First-principles data

When electrons in C2H4AgN5O5 (space group Cc) is calculated with HSE06 + SOC (remark: The electrons are so heavy that they may hop rather than move in bands, which the calculation assumes), the highest power factor normalised by the relaxation time at 300 K is 6.0 ×10¹⁰ W/(m K² s), the highest power factor normalised by the relaxation time at 600 K is 6.9 ×10¹⁰ W/(m K² s) and the highest power factor normalised by the relaxation time at 900 K is 6.8 ×10¹⁰ W/(m K² s).
When holes in ZnC₄N₂H₄I₂ (space group #11) is calculated with r2SCAN + SOC, the highest power factor normalised by the relaxation time at 300 K is 10 ×10¹⁰ W/(m K² s), the highest power factor normalised by the relaxation time at 600 K is 12 ×10¹⁰ W/(m K² s) and the highest power factor normalised by the relaxation time at 900 K is 11 ×10¹⁰ W/(m K² s).
When electrons in Rb2Si2O5 (space group C2/c) is calculated with HSE06 + SOC, the highest power factor normalised by the relaxation time at 300 K is 3.1 ×10¹⁰ W/(m K² s) and the highest power factor normalised by the relaxation time at 900 K is 15 ×10¹⁰ W/(m K² s).
When holes in YN (space group #194) is calculated with r2SCAN + SOC, the peak τ-scaled power factor σS²/τ at 300 K under the constraint abs(S) ≥ 100 μV K⁻¹ is 4.5 ×10¹⁰ W/(m K² s) and the peak τ-scaled power factor σS²/τ at 600 K under the constraint abs(S) ≥ 100 μV K⁻¹ is 20 ×10¹⁰ W/(m K² s).